Simulation summary

Crystal; Symmetry; Theory; Highest longitudinal-optic (LO) polar mode frequency [cm-1]
MgZrIrAl; F-43m, #216; r2SCAN meta-GGA; 339
GaSb3(PO4)6; R3, #146; r2SCAN meta-GGA; 1324
Sr3TiMo2O9; C2, #5; r2SCAN+U and PBEsol+U; 808
CaPdIrO6; P-31c; r2SCAN and HSE06; 685
Ba3In2O6; I4/mmm; r2SCAN meta-GGA; 619
Ba2MgB6O12; R-3; r2SCAN meta-GGA; 1539
lanthanum zirconium oxide pyrochlore; -; r2SCAN meta-GGA; 654
lithium cobalt arsenate (LiCoAsO4); Pnma, #62; r2SCAN+U and HSE06; 907